Simulation summary

Task: estimate the Stillinger-Weber (force field) result for ordered Zn0.5Hg0.5Se0.5Te0.5 [P3m1, #156] ((001) biaxial strain, ε = +3%).
Answer: lowest q = 0 optical phonon frequency ν_opt (minus sign if imaginary) 26.93 1/cm

Task: estimate the r²SCAN result for Nb3IrNi2 [P4/mmm, #123].
Answer: lowest q = 0 optical phonon frequency ν_opt (minus sign if imaginary) 79.63 1/cm